C₂₀H₁₀CoN₁₂ (P1̄, triclinic) by r2SCAN+rVV10 -> bulk elastic modulus 15 GPa
magnesium zinc ruthenium oxide (Mg₂ZnRuO₆) (R3, rhombohedral) by DFT (r2SCAN) -> bulk elastic modulus 144 GPa